[PBE] rhombohedral MnMgLi₂F₆ (R3): magnetization M = 0.00 μB/atom
[vdW-DF3-opt2] trigonal Y₂PBr₂ (P3̄m1): E_exfol = 15.0 meV Å⁻²
[r2SCAN] Hf3W2NiSi3 (Amm2): magnetization M = 0.00 μB/atom
[r2SCAN] LaCrOS2 (Pnma): ρ = 5.09 g/cm^3, signed distance to the hull of all other phases (positive above) = -26 meV per atom, E_coh = 5.52 eV per atom
[r2SCAN+U] triclinic BaV₂P₄O₁₄ (P1̄): computed bandgap energy = 1.57 eV
[r2SCAN+D4] tetragonal Zr₃O₄SeS (P4mm): atomic volume = 13.9 Å³/atom
[revPBE+D3(BJ)] rhombohedral InGaN₂ (R3m) (remark: doubtful: the gap is so narrow that the bands may be inverted): hole conductivity effective mass (directional harmonic mean) = 0.092 mₑ
[r2SCAN] orthorhombic Pd₃Ca₄Ge (Pmn2₁): heat of formation = -0.67 eV per atom